Computed values

When PdScTe<sub>3</sub> (palladium scandium telluride) (Cm, monoclinic) is calculated with r2SCAN+rVV10, the conventional cell volume is 4237 Å³ and the number of atoms in the cell is 160.